DFT results

[r2SCAN + SOC] MgAl2Si2 (P-3m1), holes (remark: The undoped crystal's own electrons and holes change the coefficient by 10 μV/K or more up to 10²¹ per cm³ at 300 K, up to 10²¹ at 600 K and up to 10²¹ at 900 K, and the second set's often at heavier doping and lower temperature too. Those values, of which some even have their sign reversed, hang on the overlap, and on giving electrons and holes the same relaxation time. r2SCAN can close a real gap. HSE06 gives these bands no gap): largest ratio of power factor to scattering time at 300 K = 1.6 ×10¹⁰ W/(m K² s), largest ratio of power factor to scattering time at 600 K = 4.0 ×10¹⁰ W/(m K² s), largest ratio of power factor to scattering time at 900 K = 4.9 ×10¹⁰ W/(m K² s)
[r2SCAN + SOC] pentahydrite (MgSO4·5H2O), holes (remark: The holes are so heavy that they may hop rather than move in bands, which the calculation assumes): largest ratio of power factor to scattering time at 300 K = 1.7 ×10¹⁰ W/(m K² s), largest ratio of power factor to scattering time at 600 K = 1.8 ×10¹⁰ W/(m K² s), largest ratio of power factor to scattering time at 900 K = 2.0 ×10¹⁰ W/(m K² s)
[HSE06 + SOC] Ag2HgSiTe3Se (Cm), electron carriers: largest ratio of power factor to scattering time at 300 K = 6.8 ×10¹⁰ W/(m K² s), largest ratio of power factor to scattering time at 600 K = 22 ×10¹⁰ W/(m K² s), largest ratio of power factor to scattering time at 900 K = 39 ×10¹⁰ W/(m K² s)
[HSE06 + SOC] alpha-KNO3 (Pnma), holes (remark: The holes are so heavy that they may hop rather than move in bands, which the calculation assumes): largest ratio of power factor to scattering time at 300 K = 13 ×10¹⁰ W/(m K² s), largest ratio of power factor to scattering time at 900 K = 14 ×10¹⁰ W/(m K² s)
[r2SCAN + SOC] KAs4O6(N3) (P6/mmm), electron carriers: largest ratio of power factor to scattering time at 300 K with a thermopower of at least 100 μV/K in magnitude = 3.3 ×10¹⁰ W/(m K² s), largest ratio of power factor to scattering time at 600 K with a thermopower of at least 100 μV/K in magnitude = 9.4 ×10¹⁰ W/(m K² s)
[r2SCAN + SOC] NaCl-type holmium arsenide, electron carriers (remark: The undoped crystal's own electrons and holes change the coefficient by 10 μV/K or more up to 10²⁰ per cm³ at 300 K, up to 10²¹ at 600 K and up to 10²¹ at 900 K, and the second set's often at heavier doping and lower temperature too. Those values hang on the overlap, and on giving electrons and holes the same relaxation time. r2SCAN can close a real gap. In the DFT code and without spin-orbit coupling, HSE06 gives these bands no gap): largest ratio of power factor to scattering time at 300 K = 1.8 ×10¹⁰ W/(m K² s), largest ratio of power factor to scattering time at 600 K = 7.2 ×10¹⁰ W/(m K² s), largest ratio of power factor to scattering time at 900 K = 16 ×10¹⁰ W/(m K² s)
[HSE06 + SOC] tetragonal yttrium oxyfluoride, electron carriers: largest ratio of power factor to scattering time at 300 K = 3.1 ×10¹⁰ W/(m K² s), largest ratio of power factor to scattering time at 600 K = 8.4 ×10¹⁰ W/(m K² s), largest ratio of power factor to scattering time at 900 K = 15 ×10¹⁰ W/(m K² s)
[HSE06 + SOC] BiP3O9 (C2221), holes: largest ratio of power factor to scattering time at 300 K = 13 ×10¹⁰ W/(m K² s), largest ratio of power factor to scattering time at 600 K = 14 ×10¹⁰ W/(m K² s), largest ratio of power factor to scattering time at 900 K = 13 ×10¹⁰ W/(m K² s)